Within r²SCAN, LaCu₂In₂ [I4/mmm, tetragonal] is found to have a stiffness matrix element C11 of 126 GPa, a stiffness matrix element C12 of 43.7 GPa, a stiffness matrix element C13 of 67.6 GPa, a stiffness matrix element C33 of 113 GPa, a stiffness matrix element C44 of 45.0 GPa and a stiffness matrix element C66 of 32.9 GPa.
Within SG4, Li₂TiCl₆ [R3̄, rhombohedral] is found to have an average high-frequency dielectric constant of 3.693, a long-wavelength index of refraction (isotropic average) of 1.922 and a n_e − n_o of -0.168.